Computed values

Formula; Space group; Case; Method; Result
tetragonal Sc5Co2RhIn2; P4/mbm, #127; -; r²SCAN; asymptotic Curie temperature 248 K
MgAl2O4; Imma; -; GGA-PBEsol; calculated Eg^dir 4.651 eV
SiSeS; Cmmm; interstitial H, in the growth that favours it most; r²SCAN+rVV10 with HSE06 band edges; "E_form at the VBM (q = +1) 0.14 eV; E_form at the VBM (q = -1) 3.60 eV"
rhombohedral Mg6PtAu12; R-3, #148; -; r²SCAN; "Vzz at the Mg nucleus 1.16 ×10²¹ V/m²; EFG asymmetry parameter η at the Mg site 0.28; abs(CQ) for Mg 5.58 MHz; max. NQR freq. (Mg) 1.65 MHz"
chalcopyrite AgAlSe2; I-42d; F on Se's site; r²SCAN with HSE06 band edges; "charge-state transition level (+1/-1) referenced to the VBM 1.67 eV; charge-state transition level (+1/-1) under the CBM 0.63 eV"
rhombohedral BaNi2V2O8 (0001) surface; R-3, #148; -; r²SCAN; r²SCAN adsorption energy E_ads of molecularly adsorbed H2O -0.92 eV
monoclinic RbTl2NpBr6; P21/c, #14; -; r²SCAN+U; "magnitude of the spin contribution to the neptunium magnetic moment in the presence of SOC 3.65 μB; net spin moment with SOC 3.88 μB per formula unit"
UPtGa; P-62m; -; r²SCAN; "C11 173 GPa; C12 75.7 GPa; C13 111 GPa; C33 222 GPa; C44 59.6 GPa"